First-principles data

- MoSSe on HfSe2: HSE06 with r2SCAN's spin-orbit shift theoretical band gap Eg of HfSe2 1.132 eV, theoretical band gap Eg of MoSSe 1.938 eV